SCAN+rVV10 run on Zr2RuHg (P4/mmm) finished: cell volume = 76.29 Å³, number of atoms in the cell = 4
r²SCAN+U run on nickel metavanadate (P4_2/mnm) finished: cell volume (18 atoms) = 176.2 Å³
DFT-PBEsol run on Bi1 Ge2 Sb3 Te8 (Cm) finished: cell volume (28 atoms) = 821.8 Å³
DFT (r2SCAN) run on La1 Pt1 Zr1 (P4/nmm) finished: cell volume (Z = 2) = 155.5 Å³
PBE0-1/3+SOC run on Mg1 Te5 Zn4 (I-4m2) finished: cell volume (20 atoms) = 594.1 Å³, volume per atom = 29.70 Å³
DFT-PBE run on titanium (P6/mmm) finished: cell volume = 51.49 Å³, number of atoms in the cell = 3
DFT (r2SCAN) run on Al1 Cu1 S1 Se1 (P-4) finished: cell volume = 318.5 Å³, number of atoms in the cell = 16, volume per atom = 19.91 Å³
PET-MAD-S 1.6 (machine-learned potential) run on Ca2 Ge2 Se1 Te3 (Pm) finished: cell volume = 232.0 Å³, number of formula units Z = 1
DFT (r2SCAN) run on Hf3 Ni2 Zr3 (Amm2) finished: cell volume = 313.0 Å³, number of formula units Z = 2, volume per atom = 19.56 Å³
DFT (r2SCAN) run on Co1 Ni14 Pd1 (Amm2) finished: cell volume = 348.5 Å³, number of atoms in the cell = 32
DFT (r2SCAN) run on Hf1 Pt2 Zr3 (P4mm) finished: cell volume (6 atoms) = 118.6 Å³
DFT (r2SCAN) run on Ho1 Mg5 Sc4 (P4/mmm) finished: cell volume (10 atoms) = 240.2 Å³